First-principles data

Formula; Symmetry; Method; Remark; Result
Ti5Si2Sb; I4/mcm; GGA-PBEsol; -; "cell volume V 514.9 Å³; number of formula units Z 4"
Ti2PbBaO6; Pmm2; MACE-MPA-0+D3(BJ) (machine-learned potential); doubtful: it relaxed to a cell whose proportions differ from the given one's by over 8%; cell volume V (Z = 1) 129.5 Å³
Co5RuTa2; Cmmm; r²SCAN+rVV10; -; "cell volume V 193.4 Å³; number of atoms in the cell 16"
BaKI3; R-3; r²SCAN; -; "cell volume V (hexagonal axes, Z = 6) 1586 Å³; volume per atom 52.87 Å³"
SnHf2STe4Se; P1; r²SCAN+D3(BJ); doubtful: it relaxed to a cell whose proportions differ from the given one's by over 8%; "cell volume V 271.6 Å³; number of formula units Z 1"
Au3Pt; C2/m; N12; -; "cell volume V 133.7 Å³; number of formula units Z 2"
A15 trichromium silicide; -; MACE-MPA-0 (machine-learned potential); -; "cell volume V 91.13 Å³; number of formula units Z 2; volume per atom 11.39 Å³"
SnSi5; P2/m; r²SCAN; -; "cell volume V 1621 Å³; number of formula units Z 12"
AuSrSi; P63/mmc; r²SCAN; -; cell volume V (Z = 2) 147.8 Å³
LaCuNiGe2; I-4m2; GGA-PBEsol; -; cell volume V (Z = 2) 172.0 Å³
NiLu; Pnma; r²SCAN; -; cell volume V (Z = 4) 147.4 Å³
SnZnSr; P-6m2; GGA-PBEsol; -; cell volume V (3 atoms) 82.95 Å³
monoclinic WO3; P21/c; r²SCAN+D3; D3 may have made this false; "cell volume V 418.6 Å³; number of formula units Z 8; volume per atom 13.08 Å³"
Ag2Cu5Pd2; C2/m; r²SCAN; -; "cell volume V 243.5 Å³; number of formula units Z 2"
Si4Se3S; Pmn21; r²SCAN+rVV10; -; cell volume V (16 atoms) 327.5 Å³
Nb3HfN6; P21/m; r²SCAN; -; "cell volume V 204.4 Å³; number of atoms in the cell 20"
NiO (nickel(II) oxide); P42/mmc; MACE-MPA-0 (machine-learned potential); -; "cell volume V 44.02 Å³; number of formula units Z 2"
AlGaS3; R3c; PET-OMat-S (machine-learned potential); -; "cell volume V (hexagonal axes) 543.4 Å³; number of atoms in the cell 30; volume per atom 18.11 Å³"
BeTm4S7; P63; HSE; -; cell volume V (Z = 2) 547.9 Å³
Pt3Na4O8; R-3m; r²SCAN; -; cell volume V (hexagonal axes, Z = 3) 567.0 Å³
Zn2SSe; P-4m2; AM05; -; "cell volume V (4 atoms) 82.99 Å³; volume per atom 20.75 Å³"
BP (boron phosphide); P-6m2; r²SCAN; -; cell volume V (2 atoms) 20.72 Å³
SnZnLi2S3Se; P1; PET-MAD-S 1.6 (machine-learned potential); -; "cell volume V (8 atoms) 177.4 Å³; volume per atom 22.17 Å³"
Zr2BTe; R-3m; GGA-PBEsol; -; "cell volume V (hexagonal axes) 226.7 Å³; number of formula units Z 3"